Compound  Space group  Functional  Remark  Result  lab value
MnCoAs2  P-3m1  r²SCAN  -  density 7.09 g/cm3; formation energy ΔE_cp relative to the most competing phases 3 meV/atom; cohesive energy of the solid 3.76 eV per atom; density of states at the Fermi energy 0.32 per eV per atom  -
Ba2Ca  I4/mmm  r²SCAN  -  density 2.95 g/cm3  -
Cd2SbAsBr2  Pm  rVV10  -  density 5.302 g/cm3; average nearest-neighbor distance 2.709 Å; mean interatomic distance between antimony and its 3 nearest neighbouring atoms 2.758 Å; mean interatomic distance between arsenic and its 3 nearest neighbouring atoms 2.705 Å  -
W2MoN6  I4_1/amd  r²SCAN  -  density 3.96 g/cm3; formation energy ΔE_cp relative to the most competing phases 223 meV/atom; cohesive energy of the solid 5.83 eV per atom  -
CuC4P3  Ima2  r2SCAN+D3(BJ)  -  density 2.403 g/cm3; average nearest-neighbor distance 1.568 Å; lattice parameter a 8.052 Å; unit-cell edge length b 10.88 Å; c-axis length 6.451 Å; average distance from the Cu site to its 5 nearest neighbors 2.375 Å  -
Ti3TaFe2NiIrAs4  Pmm2  r²SCAN  -  density 8.89 g/cm3  -
Ta5Re3  P4/mmm  r²SCAN  -  density 18.28 g/cm3; formation energy ΔE_cp relative to the most competing phases 1 meV/atom; cohesive energy of the solid 8.24 eV per atom; density of states at the Fermi energy 0.27 per eV per atom  -
MnGeBO5  Pnnm  r2SCAN+U  -  density 4.39 g/cm3; formation energy ΔE_cp relative to the most competing phases 102 meV/atom  -
LiCaH3  P6_3/mmc  r2SCAN+rVV10  -  density 1.36 g/cm3; formation energy ΔE_cp relative to the most competing phases 72 meV/atom; cohesive energy of the solid 2.71 eV per atom  -
Mg2GeSiN4  Pc  r²SCAN  -  density 3.82 g/cm3; formation energy ΔE_cp relative to the most competing phases 3 meV/atom; cohesive energy of the solid 4.94 eV per atom  -
ZnAl2Se4  I-42m  r²SCAN  -  density 4.306 g/cm3; average nearest-neighbor distance 2.415 Å; lattice parameter a 5.448 Å; c-axis length 11.31 Å; shortest interatomic distance involving Zn 2.457 Å  ZnAl2Se4 (I-4): density 4.37 g/cm³ (direct experimental density, not x-ray)
HfTiMoO6  P4_2nm  r2SCAN+U  -  density 6.70 g/cm3; formation energy per atom including spin-orbit coupling -3.027 eV per atom  -
Ru3S5F2  P21  r2SCAN+rVV10  -  density 5.70 g/cm3; formation energy ΔE_cp relative to the most competing phases 41 meV/atom; cohesive energy of the solid 4.72 eV per atom  -
LiSiB  F-43m  r²SCAN  -  density 2.45 g/cm3; formation energy ΔE_cp relative to the most competing phases 38 meV/atom; cohesive energy of the solid 4.32 eV per atom  -
Ca3Sn2O7  Cmc21  r²SCAN  -  density 4.99 g/cm3; formation energy ΔE_cp relative to the most competing phases 25 meV/atom; cohesive energy of the solid 5.33 eV per atom  -
amorphous Si91Al9 oxide  -  a learned potential  -  density 2.207 g/cm3; number of atoms per unit volume 66.257 atoms/nm³; mean cationic coordination number 3.999  -
ZnIn2SiN4  Pna2_1  r²SCAN  -  density 6.20 g/cm3; formation energy ΔE_cp relative to the most competing phases 30 meV/atom; cohesive energy of the solid 4.25 eV per atom  -
Cu2NiSi  F-43m  r²SCAN  -  density 7.96 g/cm3; formation energy ΔE_cp relative to the most competing phases 76 meV/atom; cohesive energy of the solid 4.45 eV per atom; density of states at the Fermi energy 0.34 per eV per atom  -
SrCuSb2O5  P-1  r²SCAN  -  density 5.60 g/cm3; formation energy ΔE_cp relative to the most competing phases 82 meV/atom; cohesive energy of the solid 4.52 eV per atom; density of states at the Fermi energy 0.02 per eV per atom  -
Ag2MnCr2Se6  C2/m  r²SCAN  -  density 5.95 g/cm3  -
InAsTe glass (atomic ratio In:As:Te = 12:38:50)  -  r2SCAN+rVV10  a learned potential made the glass  density 5.45 g/cm3  -
SbSe glass (atomic ratio Sb:Se = 6:94)  -  r2SCAN+rVV10  a learned potential made the glass  density 4.38 g/cm3  -
La3Si3Sb  P-1  r²SCAN  -  density 5.29 g/cm3; formation energy ΔE_cp relative to the most competing phases 64 meV/atom; cohesive energy of the solid 4.97 eV per atom; density of states at the Fermi energy 0.37 per eV per atom  -
Si–B–Zn–O glass (24.7 at.% Si, 7.2 at.% B, 3.9 at.% Zn and 64.2 at.% O)  -  r2SCAN+rVV10  a learned potential made the glass  density 2.351 g/cm3; modulus of elasticity 44.547 GPa; mean cationic coordination number ⟨CN⟩ 3.752; mean bond length ⟨d⟩ 1.615 Å; per-atom formation energy -2.752 eV per atom  -